Computed values

Formula	Space group	Method	Result
ZrIrSi	P-62m	r²SCAN	imaginary part of the interband dielectric function at 0.5 eV 17; imaginary part of the interband dielectric function at 0.75 eV 36; imaginary part of the interband dielectric function at 1 eV 25; imaginary part of the interband dielectric function at 1.25 eV 20; imaginary part of the interband dielectric function at 1.5 eV 19; imaginary part of the interband dielectric function at 2 eV 21
Ca2PdSb2	C2/m	r2SCAN+rVV10	imaginary part of the interband dielectric function at 3 eV 11; imaginary part of the interband dielectric function at 5 eV 6.9
SrRhAl2	Cmcm	r²SCAN	imaginary part of the interband dielectric function at 0.5 eV 64; imaginary part of the interband dielectric function at 0.75 eV 36; imaginary part of the interband dielectric function at 1 eV 26; imaginary part of the interband dielectric function at 1.25 eV 23; imaginary part of the interband dielectric function at 1.5 eV 13; imaginary part of the interband dielectric function at 2 eV 6.7
WNi5Cu2	I4/mmm	r²SCAN	imaginary part of the interband dielectric function at 3 eV 18; imaginary part of the interband dielectric function at 5 eV 6.8
BrLa5Sb3	P63/mcm	r2SCAN+rVV10	imaginary part of the interband dielectric function at 0.5 eV 54; imaginary part of the interband dielectric function at 0.75 eV 32; imaginary part of the interband dielectric function at 1 eV 21; imaginary part of the interband dielectric function at 1.25 eV 12; imaginary part of the interband dielectric function at 1.5 eV 8.3; imaginary part of the interband dielectric function at 2 eV 5.6
La3Ni7Si4	C2/m	r²SCAN	imaginary part of the interband dielectric function at 3 eV 11; imaginary part of the interband dielectric function at 5 eV 7.8
Ba2O5V2	P4/mmm	r2SCAN+U	imaginary part of the interband dielectric function at 0.5 eV 13; imaginary part of the interband dielectric function at 0.75 eV 5.5; imaginary part of the interband dielectric function at 1 eV 2.8; imaginary part of the interband dielectric function at 1.25 eV 1.9; imaginary part of the interband dielectric function at 1.5 eV 1.4; imaginary part of the interband dielectric function at 2 eV 0.45
NbSnV	I4mm	r²SCAN	imaginary part of the interband dielectric function at 3 eV 21; imaginary part of the interband dielectric function at 5 eV 12
InIrPdZn	F-43m	r²SCAN	imaginary part of the interband dielectric function at 0.5 eV 42; imaginary part of the interband dielectric function at 0.75 eV 30; imaginary part of the interband dielectric function at 1 eV 18; imaginary part of the interband dielectric function at 1.25 eV 15; imaginary part of the interband dielectric function at 1.5 eV 14; imaginary part of the interband dielectric function at 2 eV 15
Cu2Pd7	P-31m	r²SCAN	imaginary part of the interband dielectric function at 3 eV 9.4; imaginary part of the interband dielectric function at 5 eV 5.6
HoTc2	P63/mmc	r²SCAN	imaginary part of the interband dielectric function at 0.5 eV 100; imaginary part of the interband dielectric function at 0.75 eV 85; imaginary part of the interband dielectric function at 1 eV 67; imaginary part of the interband dielectric function at 1.25 eV 49; imaginary part of the interband dielectric function at 1.5 eV 43; imaginary part of the interband dielectric function at 2 eV 29
Y6BiP2S3	C2/m	r²SCAN	imaginary part of the interband dielectric function at 3 eV 6.3; imaginary part of the interband dielectric function at 5 eV 7.3
La5SbSe4	Immm	r2SCAN+rVV10	imaginary part of the interband dielectric function at 3 eV 3.9; imaginary part of the interband dielectric function at 5 eV 7.0
MgPd4Zn	C2/m	r²SCAN	imaginary part of the interband dielectric function at 0.5 eV 27; imaginary part of the interband dielectric function at 0.75 eV 13; imaginary part of the interband dielectric function at 1 eV 16; imaginary part of the interband dielectric function at 1.25 eV 18; imaginary part of the interband dielectric function at 1.5 eV 18; imaginary part of the interband dielectric function at 2 eV 13
IrTc	P-6m2	r²SCAN	imaginary part of the interband dielectric function at 3 eV 31; imaginary part of the interband dielectric function at 5 eV 12
Al5Mo	R-3c	r²SCAN	imaginary part of the interband dielectric function at 3 eV 25; imaginary part of the interband dielectric function at 5 eV 15
Ga7La3Ni4	C2/m	r²SCAN	imaginary part of the interband dielectric function at 0.5 eV 83; imaginary part of the interband dielectric function at 0.75 eV 54; imaginary part of the interband dielectric function at 1 eV 46; imaginary part of the interband dielectric function at 1.25 eV 37; imaginary part of the interband dielectric function at 1.5 eV 29; imaginary part of the interband dielectric function at 2 eV 21
Ni2GaGe3	C2221	r²SCAN	imaginary part of the interband dielectric function at 0.5 eV 58; imaginary part of the interband dielectric function at 0.75 eV 50; imaginary part of the interband dielectric function at 1 eV 42; imaginary part of the interband dielectric function at 1.25 eV 29; imaginary part of the interband dielectric function at 1.5 eV 26; imaginary part of the interband dielectric function at 2 eV 25
AgCuInLa	F-43m	r²SCAN	imaginary part of the interband dielectric function at 0.5 eV 41; imaginary part of the interband dielectric function at 0.75 eV 32; imaginary part of the interband dielectric function at 1 eV 29; imaginary part of the interband dielectric function at 1.25 eV 37; imaginary part of the interband dielectric function at 1.5 eV 34; imaginary part of the interband dielectric function at 2 eV 14
Mn2O9ScSr3	P-3m1	r2SCAN+U	imaginary part of the interband dielectric function at 0.5 eV 6.0; imaginary part of the interband dielectric function at 0.75 eV 2.0; imaginary part of the interband dielectric function at 1 eV 0.86; imaginary part of the interband dielectric function at 1.25 eV 0.29; imaginary part of the interband dielectric function at 1.5 eV 0.07; imaginary part of the interband dielectric function at 2 eV 0.01
AlInSi2Sr3	Imm2	r²SCAN	imaginary part of the interband dielectric function at 3 eV 13; imaginary part of the interband dielectric function at 5 eV 5.3
CHf4O	I41md	r²SCAN	imaginary part of the interband dielectric function at 0.5 eV 56; imaginary part of the interband dielectric function at 0.75 eV 26; imaginary part of the interband dielectric function at 1 eV 21; imaginary part of the interband dielectric function at 1.25 eV 21; imaginary part of the interband dielectric function at 1.5 eV 18; imaginary part of the interband dielectric function at 2 eV 13
AcAmN2	R-3m	r²SCAN	imaginary part of the interband dielectric function at 3 eV 4.9; imaginary part of the interband dielectric function at 5 eV 4.3
F5PtSr	C2/c	r²SCAN	imaginary part of the interband dielectric function at 0.5 eV 0.00; imaginary part of the interband dielectric function at 0.75 eV 0.00; imaginary part of the interband dielectric function at 1 eV 0.00; imaginary part of the interband dielectric function at 1.25 eV 0.02; imaginary part of the interband dielectric function at 1.5 eV 0.09; imaginary part of the interband dielectric function at 2 eV 0.06
Mo7Ta	Pmmm	r²SCAN	imaginary part of the interband dielectric function at 3 eV 23; imaginary part of the interband dielectric function at 5 eV 19
AlCaInSr	F-43m	r²SCAN	imaginary part of the interband dielectric function at 0.5 eV 16; imaginary part of the interband dielectric function at 0.75 eV 11; imaginary part of the interband dielectric function at 1 eV 12; imaginary part of the interband dielectric function at 1.25 eV 15; imaginary part of the interband dielectric function at 1.5 eV 19; imaginary part of the interband dielectric function at 2 eV 12
Ag6InLa2	P-3m1	r²SCAN	imaginary part of the interband dielectric function at 3 eV 6.5; imaginary part of the interband dielectric function at 5 eV 6.7
Pt2CuSn	P4/mmm	r²SCAN	imaginary part of the interband dielectric function at 3 eV 14; imaginary part of the interband dielectric function at 5 eV 7.4
Sr2Pd3Ga4Al	P-4m2	r²SCAN	imaginary part of the interband dielectric function at 3 eV 5.4; imaginary part of the interband dielectric function at 5 eV 5.0
NiSiAsP2	Cm	r²SCAN	imaginary part of the interband dielectric function at 3 eV 16; imaginary part of the interband dielectric function at 5 eV 13
CaPd2Zn9	P6/mmm	r²SCAN	imaginary part of the interband dielectric function at 3 eV 14; imaginary part of the interband dielectric function at 5 eV 4.7
CuGeMg	I4/mmm	r²SCAN	imaginary part of the interband dielectric function at 3 eV 12; imaginary part of the interband dielectric function at 5 eV 8.4